Simulation summary

| Crystal | Symmetry | Functional | Centroid of the Ca-projected phonon DOS [cm⁻¹] | Centroid of the Sc-projected phonon DOS [cm⁻¹] | Centroid of the Ta-projected phonon DOS [cm⁻¹] | Centroid of the O-projected phonon DOS [cm⁻¹] |
|---|---|---|---|---|---|---|
| calcium scandium tantalum oxide (Ca2ScTaO6) | P21/m, no. 11 | r²SCAN | 208 | 293 | 179 | 418 |